When RbCdAlF6 in Imma is calculated with r2SCAN+SOC, the VB spin splitting is 0.00 meV, the k-linear spin-splitting coefficient of the valence band is 0.00 eV Å, the spin-splitting energy ΔE (CB) is 0.00 meV and the spin-splitting parameter α of the conduction band is 0.00 eV Å.

We ran HSE06 on LiMnF4·H2O in Pnma and found that its calculated E_g is 3.70 eV.

We ran r2SCAN+U on MgNi4O8 in R-3m (at 300 K) and found that its lattice thermal conductivity (κ_l) along [100] is 44 W/(m·K), its κ_L along b is 44 W/(m·K) and its lattice part of the thermal conductivity along c is 9.7 W/(m·K).

When La2Fe2Si2B in C2/m is calculated with r²SCAN, the stiffness matrix element C46 is 2.5 GPa.